Simulation summary

Within r2SCAN, Ir7Y9 in R-3, rhombohedral is found to have a square root of the Fermi-surface average of v_F² of 3.87 10⁵ m/s.
Within r2SCAN, Li2IrGa in F-43m is found to have a square root of the Fermi-surface average of v_F² of 9.23 10⁵ m/s.
Al2PdLi in Fm-3m, cubic was studied in r2SCAN, where its square root of the Fermi-surface average of v_F² equals 11.49 10⁵ m/s.
Y5Pt3 in P4/ncc was studied in r2SCAN, where its square root of the Fermi-surface average of v_F² equals 2.43 10⁵ m/s.
Within r2SCAN, Y3Ge4 in Cmcm, orthorhombic is found to have a square root of the Fermi-surface average of v_F² of 5.38 10⁵ m/s.